Simulation summary

When Na4Pu3SbS8 [#166] is calculated with r²SCAN, the m(Pu) is 4.74 μB.

We ran r²SCAN on Ag2Cu2NpS4 [#12] and found that its b-axis hole mass mh,b is 0.31 mₑ, its hole eff. mass (c direction) is 1.8 mₑ and its mh* normal to the bc plane is 3.7 mₑ.

When Sr12Au6Al [#204] is calculated with r²SCAN (remark: metallic, and in good metals electrons carry most of the heat), the bulk modulus divided by modulus of rigidity is 2.75, the longitudinal speed of sound is 2.43 km/s, the transverse wave speed cT is 1.20 km/s, the mean sound speed is 1.35 km/s, the Debye temp. is 121 K and the minimum lattice thermal conductivity κ_min is 0.25 W m⁻¹ K⁻¹.

We ran r²SCAN on Hf(CN2)2 [#60] and found that its D_calc is 3.80 g cm⁻³, its energy relative to competing phases is 25 meV atom⁻¹ and its crystal binding energy relative to isolated atoms is 6.45 eV per atom.

When In2Se2S [I41md] is calculated with r2SCAN+rVV10, the vibrational free energy F_vib at T = 50 K is 26 meV atom⁻¹, the vibrational free energy F_vib at T = 100 K is 19 meV atom⁻¹, the vibrational free energy F_vib at T = 200 K is -7 meV atom⁻¹, the vibrational free energy F_vib at T = 298 K is -43 meV atom⁻¹, the vibrational free energy F_vib at T = 600 K is -199 meV atom⁻¹ and the vibrational free energy F_vib at T = 1000 K is -465 meV atom⁻¹.

When Li3AlGeO5 [#33] is calculated with r²SCAN, the hole eff. mass (c direction) is 8.8 mₑ, the mh* (∥ a) is 11 mₑ and the b-axis hole mass mh,b is 46 mₑ.

When Pd8Bi2As [#123] is calculated with r²SCAN, the Pd 4d partial density of states at the Fermi level per eV per Pd atom is 0.48, the Bi 6s partial density of states at the Fermi level per eV per Bi atom is 0.065, the Bi 6p partial density of states at the Fermi level per eV per Bi atom is 0.71, the As 4s partial density of states at the Fermi level per eV per As atom is 0.11 and the As 4p partial density of states at the Fermi level per eV per As atom is 0.49.

We ran GGA-PBEsol on Rb2TeSOF4 [#8] and found that its lowest ω_opt(Γ) (< 0 if imaginary) is 43.14 1/cm, its average high-frequency dielectric constant is 2.670 and its long-wavelength refractive index n∞ averaged over polarisation directions is 1.634.

As measured, NiCrO4 (Cmcm) has a Néel temperature of 23 K (orthorhombic) and a Curie-Weiss temperature of -105 K (orthorhombic). When NiCrO4 [#63] is calculated with r2SCAN+U, the AFM–PM transition temperature TN is 9.9 K, the mean-field critical temperature is 33 K, the TCW is -16 K, the spin-wave bandwidth is 8.8 meV, the speed of the fastest magnons is 3.5 km/s and the magnon velocity (minimum) is 0.80 km/s.

When AgMnF6 [P-1] is calculated with HSE, the calculated direct gap Eg^dir is 2.38 eV.

When a dilute Pt solute in HfPdSb [#62] is calculated with r²SCAN (remark: it replaces Sb; with a chemical potential of -0.64 eV for the replaced atom), the enthalpy of solution from the pure element is -1.71 eV.

We ran rMS-RPBEl on ordered Hf1.5Zr0.5O [#12] (remark: doubtful: it includes the strain energy of another functional's geometry) and found that its E_f is -1.7 eV per atom.

We ran GGA-PBEsol on the (010) face of W3CrB4 [#44] (t_film = 7.7 Å) and found that its work function φ is 4.8 eV.

We ran r²SCAN on TiNiAg [#107] and found that its 450 nm reflectance is 54 %, its 550 nm reflectance is 52 %, its 633 nm reflectance is 47 % and its 650 nm reflectance is 47 %.

When BaGaSnH [#156] is calculated with HSE, the D_calc is 5.607 g cm⁻³, the mean NN distance is 2.214 Å, the a-axis lattice constant is 4.560 Å, the length of lattice vector c is 5.373 Å and the mean nearest-neighbour (NN) separation for gallium is 1.728 Å.

We ran r²SCAN on Zr3Rh2Cu [#123] and found that its wavelength of the dip in R(λ) is 440 nm and its R at the reflectance dip is 30 %.

We ran r²SCAN on Gd2H4Se [#166] and found that its gadolinium electric field gradient (Vzz) is 6.92 ×10²¹ V/m², its electric field gradient asymmetry η at the gadolinium nucleus is 0.02, its unsigned quadrupole coupling constant (QCC) of Gd is 212 MHz, its highest nuclear quadrupole resonance frequency of gadolinium is 106 MHz, its selenium electric field gradient (Vzz) is 3.71 ×10²¹ V/m² and its electric field gradient asymmetry η at the selenium nucleus is 0.01.

When CsKOsO4 [#82] is calculated with SCAN+rVV10, the E_f is -1.5 eV per atom.

We ran GGA-PBEsol on WAlN2 [#156] and found that its B0 is 253 GPa.

We ran r²SCAN on Th2AmO6 [P-3m1] and found that its thorium electric field gradient (Vzz) is -2.59 ×10²¹ V/m², its electric field gradient asymmetry η at the thorium nucleus is 0.04, its unsigned quadrupole coupling constant (QCC) of Th is 195 MHz and its highest nuclear quadrupole resonance frequency of thorium is 58.4 MHz.

When Ta3Rh3Pd2 [#47] is calculated with r²SCAN, the mean Bader basin volume V_Bader of Ta is 13.6 Å^3, the mean Bader basin volume V_Bader of Rh is 16.3 Å^3 and the mean Bader basin volume V_Bader of Pd is 16.3 Å^3.

When the point defect Cl_{O} (next to 3 Ir) in MoIr3O8 [#148] (1 out of 16) is calculated with SCAN, the density of states N(E) averaged over approximately EF ± 0.4 eV is 0.339 states/eV per atom.

When TiFe3Ga2 [P4/mmm] is calculated with PET-OMat-S (machine-learned potential), the stiffness matrix element C44 is 84.13 GPa, the νH is 0.278, the polycrystalline longitudinal sound velocity is 5.479 km/s, the aggregate shear-wave velocity VS is 3.037 km/s and the ΘD (elastic) is 434.5 K.

We ran r²SCAN on LuRhPo [F-43m] and found that its Lu 5d partial density of states at the Fermi level per eV per Lu atom is 0.074, its Lu 4f partial density of states at the Fermi level per eV per Lu atom is 0.00, its Rh 4d partial density of states at the Fermi level per eV per Rh atom is 0.017 and its Po 6p partial density of states at the Fermi level per eV per Po atom is 0.028.

We ran r²SCAN on ordered Ga0.25Al0.75N [#215] and found that its refractive index n is 2.128.

We ran r²SCAN on the (21-30) face of Li2Ti3Sb3 [#193] and found that its work function φ is 4.7 eV.

We ran r²SCAN on LaYPd5Ge2 [P4/mmm] and found that its resistivity × MFP, worst axis is 23.8 ×10⁻¹⁶ Ω m².

We ran r²SCAN on Hf2AlN [#166] and found that its E_f is -1.1 eV per atom.

When SrInIrO6 [#163] is calculated with r²SCAN, the density of electronic states at εF is 0.50 per eV per atom.

We ran r²SCAN on Sc2TaIr9 [P4/mmm] and found that its interband ε2 at 3 eV is 21 and its interband ε2 at 5 eV is 12.

We ran r²SCAN on the Ca_{Y}–V_{Y} complex in bixbyite Y2O3 and found that its metastable (-2/-3) CTL above the VBM is 1.33 eV.

When GeIrO4 [#51] is calculated with r²SCAN, the magnetization M is 0.0 μ_B/atom.